Calculated properties

Ti6PtPd (P4/mmm) was studied in PET-OMat-S (machine-learned potential), where its volume of the unit cell (Z = 1) equals 129.1 Å³.

Within r2SCAN meta-GGA, GaZn2Pt (C2/m) is found to have a cell volume of 248.2 Å³ and a number of atoms in the cell of 16.

Within r2SCAN meta-GGA, Mo2S3 (P21/m) is found to have a unit cell volume (10 atoms) of 167.0 Å³ and a volume per atom of 16.70 Å³.

Sn5Ba (P6/mmm) was studied in r²SCAN0, where its unit-cell volume equals 177.7 Å³ and its number of formula units Z equals 1.

LaZrGe (Fmmm) was studied in r²SCAN+SOC, where its unit-cell volume (Z = 8) equals 611.8 Å³ and its volume per atom equals 25.49 Å³.

AlZn2Y3Mg3 (P-62m) was studied in PET-OMat-S (machine-learned potential) (remark: doubtful: it relaxed to a cell whose proportions differ from the given one's by over 8%), where its unit cell volume equals 207.9 Å³ and its number of atoms in the cell equals 9.

AlSe (R3m) was studied in HSE06+D3, where its unit cell volume (hexagonal axes) equals 286.6 Å³ and its number of atoms in the cell equals 12.

SrNbNO2 (I4cm) was studied in MS-B86bl, where its volume of the unit cell (20 atoms) equals 277.6 Å³.